First-principles data

C12H14N2OS in P-1, no. 2
functional: r²SCAN+rVV10 shifted to the HSE06 gap
static index of refraction (electronic only): 1.78
clamped-ion dielectric permittivity ε(∞): 3.17
real part of the complex refractive index at 589 nm: 1.82
long-wavelength birefringence: 0.247
birefringence Δn at 589 nm: 0.282
reciprocal dispersive power: 23